Compound, Space group, Theory, Result
GaAl4As4Sb, C2, PET-OMAD-S (machine-learned potential), unit cell volume (20 atoms) 479.6 Å³
NiAs-type PtSn, P6_3/mmc, r2SCAN meta-GGA, unit cell volume 81.16 Å³; number of formula units Z 2; volume per atom 20.29 Å³
niobium molybdenum selenide (NbMoSe4), P-6m2, rev-vdW-DF2, unit cell volume (6 atoms) 127.3 Å³; volume per atom 21.22 Å³
ordered Ga0.5Al0.5Sb, P-4m2, PBE+D3(BJ), unit cell volume 231.3 Å³; number of atoms in the cell 8
barium gold silicide (Ba2AuSi), R3m, GGA-PBEsol, unit cell volume (hexagonal axes) 446.8 Å³; number of formula units Z 3
intermetallic HfVW, P3m1, TM, unit cell volume (3 atoms) 49.94 Å³
Cd4HgS4Te, I-4m2, r2SCAN meta-GGA, unit cell volume 545.9 Å³; number of formula units Z 2; volume per atom 27.30 Å³
intermetallic LaIn2, Fd-3m, GGA-PBEsol, unit cell volume 630.6 Å³; number of atoms in the cell 24